DFT results

Sr3MoN4 in C2/c by DD-r²SCANH with spin-orbit coupling -> offset of the lowest direct gap above the band gap computed with DD-r²SCANH 0.00 eV
AgCuCdSiS4 in Pmn21, random alloy by DFT-HSE06 -> theoretical SOC-corrected band gap 2.22 eV, theoretical bandgap bowing coefficient b 0.15 eV
Rb2Se2TeV in C2/m by DFT-r2SCAN -> paramagnetic Curie–Weiss temperature -283 K
AgAlSc4Zn2 in C2/m, C2/m site ordering by DFT-PBEsol -> mean atomic volume 18.6 Å³/atom
CoC4N2H4Cl2 in Cmmm by DFT-r2SCAN (remark: The state that began with all its spins parallel has moments of quite other sizes, and lies 116 meV per spin above this order in r2SCAN+rVV10, which is far more than in the model. So its spins don't follow the model, and none of these values can be relied on) -> average spin moment m_s per Co site including the moments it induces 3 μ_B
GaNb2Ru3 in Cmmm by DFT-r2SCAN -> imaginary part of the interband dielectric function at 0.5 eV 46, imaginary part of the interband dielectric function at 0.75 eV 30, imaginary part of the interband dielectric function at 1 eV 24, imaginary part of the interband dielectric function at 1.25 eV 24, imaginary part of the interband dielectric function at 1.5 eV 26, imaginary part of the interband dielectric function at 2 eV 26
(110) MgSi2Y2 surface in P4/mbm, outermost layer half a layer of Mg, subsurface Y by DFT-r2SCAN -> WF 3.35 eV
Ca3HfO9Si2 in P21/c by DFT-r2SCAN -> theoretical spin-orbit-corrected direct band-gap energy 5.52 eV
AgCu4Zn5 in P4/mmm by DFT-r2SCAN -> ε′(633 nm) -15, ε_2 at 633 nm 1.5
IrNbPb in F-43m, in the NbIrSn lattice by DFT-HSE06 -> theoretical E_gap 1.44 eV
LiBr(100)/ZnGa2Te4(100) by r²SCAN+rVV10 with HSE06 band edges -> hole barrier from LiBr into ZnGa2Te4 -1.35 eV, electron barrier from ZnGa2Te4 into LiBr 3.25 eV
Fe6Ni7Pt in P4/mmm, at p = 1.5 GPa by DFT-r2SCAN -> magnetic moment per atom 1.59 μB per atom